Simulation summary

Ti$_5$Cu$_8$Ga$_3$ (Pm$\bar{3}$m) by r²SCAN => E(lowest non-FM order) − E(FM) 24 meV per magnetic atom
SmCr$_2$Si$_2$ (I4/mmm) by r²SCAN (remark: 4f moments left out) => E(lowest non-FM order) − E(FM) -322 meV per magnetic atom